Calculations on P42/mnm MgF2(110) on R-3m NaTmS2(0001) with r2SCAN+rVV10 yield an ideal work of separation (W_sep) of 0.43 J/m2, a closest atomic contact across the interface of 2.15 angstrom and a dipole potential step across the interface of 0.19 eV.